Calculated properties

At the PBEsol level, orthorhombic ZrTi3Si4 in Pmmm shows a cell volume of 119.9 Å³ and a number of formula units Z of 1. At the r2SCAN level, monoclinic TiAg2O3 in C2/m shows a unit cell volume of 318.0 Å³ and a number of atoms in the cell of 24. According to PBEsol, ZrTiNb2N4 in Pmmm has a volume of the conventional unit cell of 84.25 Å³, a number of formula units Z of 1 and a volume per atom of 10.53 Å³. At the r²SCAN+D3(BJ) level, rhombohedral ScCl in R-3m shows a conventional cell volume (hexagonal axes) of 278.6 Å³, a number of atoms in the cell of 12 and a volume per atom of 23.21 Å³. According to PET-MAD-S 1.6 (machine-learned potential), rhombohedral ZnHg4S5 in R3m has a volume of the unit cell (hexagonal axes) of 742.1 Å³, a number of formula units Z of 3 and a volume per atom of 24.74 Å³. According to r2SCAN, monoclinic Pu3NpK4O12 in C2/m has a conventional cell volume of 623.2 Å³ and a number of atoms in the cell of 40. According to r2SCAN, tetragonal Na4Sr2O9P2 in I4/m has a volume of the unit cell (Z = 2) of 446.8 Å³. According to r²SCAN+U, triclinic Fe4Gd4O11 in P1 has a volume of the conventional unit cell (Z = 1) of 234.3 Å³ and a volume per atom of 12.33 Å³. At the r²SCAN+rVV10 level, hexagonal LaH2 in P6_3mc shows a unit cell volume (6 atoms) of 88.20 Å³. According to r²SCAN+U, Ca2Cu5CoO8 in P-4m2 has a unit cell volume (Z = 1) of 173.1 Å³ and a volume per atom of 10.82 Å³. According to r²SCAN+D3(BJ), monoclinic In2Lu4C3At6 in C2/m has a cell volume (Z = 2) of 796.5 Å³. At the PBEsol level, tetragonal Rh2ZrHfAs2 in P-4m2 shows a unit cell volume (6 atoms) of 109.2 Å³. According to r2SCAN, Nb2Pd in I4/mmm has a unit cell volume (6 atoms) of 103.3 Å³. At the optB86b-vdW level, α-PdCl2 shows a unit cell volume of 136.6 Å³, a number of atoms in the cell of 6 and a volume per atom of 22.77 Å³. At the HSE06 level, tetragonal Ru5MoSi4 in P4/mmm shows a volume of the conventional unit cell (Z = 1) of 125.9 Å³ and a volume per atom of 12.59 Å³. According to r²SCAN+rVV10, orthorhombic Al4Sb2Te3 in Imm2 has a volume of the unit cell (18 atoms) of 555.3 Å³. According to PET-OMATPES (a learned potential that was trained on r²SCAN), at its own relaxed structure and not DFT's, cubic InMnCu2 in Fm-3m has a conventional cell volume (16 atoms) of 235.5 Å³ and a volume per atom of 14.72 Å³. At the LDA level, hexagonal TaMoSe4 in P-6m2 shows a unit cell volume (6 atoms) of 121.0 Å³ and a volume per atom of 20.17 Å³. At the PBEsol level, cubic Al4CaMgO8 in F-43m shows a unit cell volume of 570.2 Å³ and a number of atoms in the cell of 56. According to HSE06, tetragonal AgRb3Br2 in I4/mmm has a cell volume V (Z = 2) of 541.7 Å³. According to optB88-vdW, cubic GaAgPtMg in F-43m has a unit cell volume (16 atoms) of 269.6 Å³ and a volume per atom of 16.85 Å³. At the LAK level, arsenopyrite-type FeAsTe shows a unit cell volume of 226.5 Å³, a number of atoms in the cell of 12 and a volume per atom of 18.87 Å³. At the r²SCAN+rVV10 level, hexagonal SnWS4 in P-6m2 shows a unit cell volume (6 atoms) of 120.8 Å³ and a volume per atom of 20.14 Å³. According to PBEsol, TlGa3Al4 in R-3m has a cell volume (hexagonal axes, 24 atoms) of 441.3 Å³. At the r2SCAN level, tetragonal In5PAs4 in I4/mmm shows a conventional cell volume (20 atoms) of 450.2 Å³. At the r2SCAN level, monoclinic Bi2CaSiO6 in Cc shows a cell volume V (Z = 4) of 577.2 Å³. According to PBEsol, orthorhombic W2F5 in Imma (remark: doubtful: the cells may be in different spin or electronic states, so their differences needn't come from the stated change) has a unit cell volume (28 atoms) of 496.0 Å³ and a volume per atom of 17.71 Å³. At the PET-OMat-S (machine-learned potential) level, monoclinic Ge2Si5C in Cm shows a cell volume of 308.2 Å³ and a number of formula units Z of 2. At the GFN1-xTB (tight binding) level, monoclinic Zr2SeS in C2/c shows a unit-cell volume of 339.0 Å³ and a number of atoms in the cell of 16. At the r²SCAN+U level, orthorhombic Co4F13 in Immm shows a unit cell volume of 408.7 Å³, a number of atoms in the cell of 34 and a volume per atom of 12.02 Å³. According to SG4, orthorhombic IrGe2 in Pnnm has a volume of the unit cell (6 atoms) of 101.0 Å³. At the r²SCAN+rVV10 level, orthorhombic BaPoO3 in Pnma shows a volume of the unit cell (20 atoms) of 335.6 Å³.